r²SCAN gives Ta2VNi6Ga3 (Cmcm) a shear modulus of 89 GPa and an elastic modulus (E) of 232 GPa.
r2SCAN+rVV10 predicts that intermetallic Y₆CuBi₂ (P6̄2m, #189) has a shear modulus of 35.2 GPa, an elastic modulus (E) of 88.4 GPa, a Poisson's ratio σ of 0.26, a density of 6.67 g/cc, an inverse volume compressibility of 60.1 GPa and an A^U of 0.31.
r²SCAN gives In₂SbSe (P4/mmm, #123) a shear modulus of 31 GPa and an elastic modulus (E) of 80 GPa.
r²SCAN gives Sr4Ca (C2/m) a shear modulus of 5.1 GPa, an elastic modulus (E) of 13.4 GPa, a Poisson's ratio σ of 0.32, a density of 2.41 g/cc, an inverse volume compressibility of 12.5 GPa and an A^U of 2.9.
r²SCAN predicts that intermetallic SrAgAu₂Zn (I4̄m2, #119) has a shear modulus of 11.5 GPa, an elastic modulus (E) of 32.8 GPa, a Poisson's ratio σ of 0.42, a density of 9.82 g/cc, an inverse volume compressibility of 67.4 GPa and an A^U of 0.37.
r2SCAN+rVV10 gives 4H-SnSe2 (P63mc) a shear modulus of 20.4 GPa, an elastic modulus (E) of 50.5 GPa, a Poisson's ratio σ of 0.24, a density of 5.82 g/cc, an inverse volume compressibility of 24.8 GPa and an A^U of 3.7. As measured, SnSe2 (trigonal, P-3m1) has a density of 6.01 g/cm³.
r2SCAN+rVV10 predicts that the cesium manganese phosphide CsMnP (P4/nmm, #129) has a shear modulus of 21.4 GPa, an elastic modulus (E) of 49.9 GPa, a Poisson's ratio σ of 0.17, a density of 4.60 g/cc, an inverse volume compressibility of 22.9 GPa and an A^U of 1.5.
r²SCAN gives the barium bismuth fluoride BaBiF₇ (Pa3̄, #205) a shear modulus of 22.4 GPa, an elastic modulus (E) of 58.5 GPa, a Poisson's ratio σ of 0.31, a density of 6.27 g/cc, an inverse volume compressibility of 50.7 GPa and an A^U of 0.95.
r²SCAN gives chromium tetraboride (Pnnm, #58) a shear modulus of 281 GPa and an elastic modulus (E) of 632 GPa.
r²SCAN predicts that Mg2ZrPt5 (I4/mmm) has a shear modulus of 83.7 GPa, an elastic modulus (E) of 217 GPa, a Poisson's ratio σ of 0.30, a density of 14.6 g/cc, an inverse volume compressibility of 179 GPa and an A^U of 0.63.
r2SCAN+U gives NaCrW2O8 (P2/c) a shear modulus of 54.1 GPa, an elastic modulus (E) of 138 GPa, a Poisson's ratio σ of 0.28, a density of 6.81 g/cc, an inverse volume compressibility of 102 GPa and an A^U of 1.0.
r2SCAN+rVV10 predicts that the copper gallium sulfide CuGa₅S₈ (P4̄2m, #111) has a shear modulus of 33 GPa and an elastic modulus (E) of 83 GPa.